compound & space group & functional & result \\
\hline
monoclinic CsCd2ScBr8 & C2/m & r2SCAN+rVV10 shifted to the HSE06 gap & onset of direct absorption at 1 per μm 3.90 eV; theoretical onset above band gap 0.42 eV; onset of direct absorption at 10 per μm 4.42 eV; direct absorption at 589 nm 0.00 per μm; efficiency of an ideal solar cell 0.5 μm thick by direct absorption 0.1 % \\
monoclinic Ga2IBr & C2/m & PET-OMat-S+D3(BJ) (machine-learned potential) & energy of formation -0.63 eV/atom \\